Crystal & Symmetry & System & Theory & Remark & Result \\
\hline
P1 Pt1 Sc1 & #62 & - & r²SCAN & - & Fermi-level DOS projected onto Sc 3d orbitals (per eV per Sc atom) 0.10; Fermi-level DOS projected onto Pt 5d orbitals (per eV per Pt atom) 0.026; Fermi-level DOS projected onto P 3p orbitals (per eV per P atom) 0.014 \\
Co1 La1 O4 Sr1 & #107 & - & r²SCAN+U & - & vibrational contribution to the free energy at 50 K 58 meV/atom; vibrational contribution to the free energy at 100 K 56 meV/atom; vibrational contribution to the free energy at 200 K 47 meV/atom; vibrational contribution to the free energy at 298 K 29 meV/atom; vibrational contribution to the free energy at 600 K -64 meV/atom; vibrational contribution to the free energy at 1000 K -244 meV/atom \\
Ag1 Bi2 O8 Pu1 & #12 & - & r²SCAN & - & Pu 6d electron count per atom (filled states) 1.6; E$_{F}$-referenced center of mass of the occupied Pu 6d partial DOS -4.53 eV; Pu 5f electron count per atom (filled states) 4.8; E$_{F}$-referenced center of mass of the occupied Pu 5f partial DOS -2.65 eV; O 2p electron count per atom (filled states) 4.7; E$_{F}$-referenced center of mass of the occupied O 2p partial DOS -3.31 eV \\
Hf2 In1 Zn1 & #139 & - & r²SCAN & - & In 5p electron count per atom (filled states) 2.7; E$_{F}$-referenced center of mass of the occupied In 5p partial DOS -2.83 eV \\
Fe1 Rb1 S2 & #15 & at 300 K & r²SCAN+rVV10 & - & phonon frequency below which 50% of the heat is carried 54 1/cm; phonon frequency below which 90% of the heat is carried 204 1/cm \\
Ca1 Mg1 Se5 Zn3 & #44 & - & SevenNet-l3i5 (machine-learned potential) & - & Hill shear modulus 14.87 GPa; Young's modulus E in the Hill approximation 40.42 GPa; Poisson's ratio (Hill) 0.359; polycrystalline P-wave velocity 4.047 km s⁻¹; transverse wave speed c$_{T}$ in a polycrystalline solid 1.899 km s⁻¹; Debye temperature Θ$_{D}$ from the average sound velocity 213.8 K \\
monoclinic Sr$_{2}$CaWO$_{6}$ & - & substitutional Li impurity at the Sr site (LiSr) & HSE & further charges may be stable & (+1/-1) defect level above the top of the valence band 1.10 eV; (+1/-1) defect level below the bottom of the conduction band 3.53 eV \\
Al3 Mg7 & #12 & - & r²SCAN & - & Al 3p electron count per atom (filled states) 3.3; E$_{F}$-referenced center of mass of the occupied Al 3p partial DOS -2.72 eV \\
Mg1 Ni1 O4 Pb1 & #74 & - & r²SCAN+U & - & O 2p electron count per atom (filled states) 5.1; VBM-referenced center of mass of the occupied O 2p partial DOS -2.79 eV \\
Ir1 Rh2 & #164 & - & rev-vdW-DF2 & - & density of states N(E) averaged over approximately E$_{F}$ ± 0.2 eV 1.165 states/eV per atom; mean carrier speed at the Fermi energy 5.409 10⁵ m/s \\
Ga1 La1 O6 Te1 & #163 & (10$\bar{1}$2) surface, 2 O termination above 2 O and GaTe, from the bulk band edges & HSE & - & CBM depth below vacuum 3.14 eV \\
Ce1 Mn1 Rb1 S3 & #63 & - & r²SCAN+rVV10 shifted to the HSE06 gap & - & direct absorption onset at α = 1 μm⁻¹ 3.12 eV; theoretical E$_{onset}$ − E$_{g}$ 0.04 eV; direct absorption onset at α = 10 μm⁻¹ 5.04 eV; 589 nm absorption coefficient due to k-conserving transitions 0.00 per μm; photovoltaic efficiency limit of a 0.5 μm film from direct optical transitions 2.8 % \\
Au7 Cu5 Mg1 & #44 & - & r²SCAN & - & optical reflectivity R at 450 nm 56 %; optical reflectivity R at 550 nm 66 %; optical reflectivity R at 633 nm 74 %; optical reflectivity R at 650 nm 76 % \\
N1 Sb1 Sr2 Zn1 & #11 & - & r²SCAN with spin–orbit coupling & The undoped crystal's own electrons and holes change the coefficient by 10 μV/K or more up to 10¹⁹ per cm³ at 900 K, and the second set's often at heavier doping and lower temperature too. Those values hang on the gap, and on giving electrons and holes the same relaxation time. r2SCAN usually makes a gap too narrow. HSE06 gives these bands a gap of 1.00 eV & ratio of electrical conductivity to relaxation time along the highest-conductivity axis at 600 K without doping 0.035 ×10¹⁸ per Ω m s; ratio of electrical conductivity to relaxation time along the highest-conductivity axis at 900 K without doping 0.56 ×10¹⁸ per Ω m s; second-largest principal value of intrinsic σ/τ at 600 K 0.0066 ×10¹⁸ per Ω m s; second-largest principal value of intrinsic σ/τ at 900 K 0.096 ×10¹⁸ per Ω m s; electrical conductivity divided by relaxation time (undoped, third-best conducting axis, 600 K) 0.0042 ×10¹⁸ per Ω m s; electrical conductivity divided by relaxation time (undoped, third-best conducting axis, 900 K) 0.058 ×10¹⁸ per Ω m s \\
Ag3 Au2 Ga3 & #63 & - & r²SCAN & - & Fermi-level density of states g(E$_{F}$) in the presence of SOC 0.26 per eV per atom \\
Hf4 Mg1 N5 & #12 & - & r²SCAN & - & formation energy -1.84 eV/atom \\
AgCu2SiS4 & I-42m & - & r²SCAN & - & elastic constant C$_{11}$ 100 GPa; elastic constant C$_{12}$ 75.8 GPa; elastic constant C$_{13}$ 67.7 GPa; elastic constant C$_{33}$ 93.4 GPa; elastic constant C$_{44}$ 30.7 GPa; elastic constant C$_{66}$ 38.4 GPa \\
Fe1 O8 Ru1 Sr4 & #65 & - & r²SCAN+U & - & average on-site force constant of Sr 111 N/m; average on-site force constant of Fe 244 N/m; average on-site force constant of Ru 590 N/m; average on-site force constant of O 161 N/m \\
V$_{6}$Si$_{5}$ (010) on a Ba$_{4}$Sb$_{2}$O (001) substrate & - & - & r²SCAN+rVV10 & - & shortest film–substrate distance 2.90 angstrom; interface dipole barrier 2.14 eV \\
C2 Ge1 Sn1 Ti4 & #187 & - & SevenNet-l3i5 (machine-learned potential) & - & formation energy -0.83 eV/atom \\
Fe1 Na1 P1 & #129 & at 4.5 GPa & PBEsol+DMFT & - & maximum long-time d-shell magnetic moment in the paramagnetic phase 0.218 μB; largest unscreened (instantaneous) d-shell local moment 1.700 μB; quasiparticle mass renormalization 1.373 \\
C11H12N2O4S & P-1 & - & r²SCAN+rVV10 & - & effective mass of holes at an angle of 10° to [10$\bar{1}$] 6.7 m₀; effective mass of holes at an angle of 24° to [101] 7.2 m₀; m$_{h}$* (15° from b) 26 m₀ \\
Hf1 Ir1 Ru1 Zn1 & #216 & - & r²SCAN & - & real part of the relative permittivity at 633 nm -0.27; imaginary relative permittivity (2nk) at 633 nm 23 \\
Cs2 F4 Mg1 & #139 & - & r²SCAN shifted to the HSE06 gap & - & direct absorption onset at α = 1 μm⁻¹ 8.62 eV; theoretical E$_{onset}$ − E$_{g}$ 0.17 eV; direct absorption onset at α = 10 μm⁻¹ 9.19 eV; 589 nm absorption coefficient due to k-conserving transitions 0.00 per μm; photovoltaic efficiency limit of a 0.5 μm film from direct optical transitions 0.0 % \\